Computed values

cubic LiIrCdH₆ (space group F4̄3m) by r²SCAN => distance to the convex hull 0.0 meV/atom, cohesive energy 2.92 eV per atom, density ρ 6.75 g/cm^3, formation energy with SOC -0.277 eV per atom
ScVB4 (space group P6/mmm) by r²SCAN => hyperbolic bandwidth 0.00 eV, mean imaginary part of the interband dielectric function from 800 to 2500 nm 35
Nd2Be2SiO7 (space group P-421m) by r²SCAN => highest longitudinal-optic (LO) polar mode frequency 1075 cm⁻¹
orthorhombic WTe₂(001) on top of orthorhombic Co₂Si(001) by r2SCAN+rVV10 => interfacial work of separation 1.08 J/m2, d_min (film–substrate) 2.47 angstrom, contact potential -0.147 eV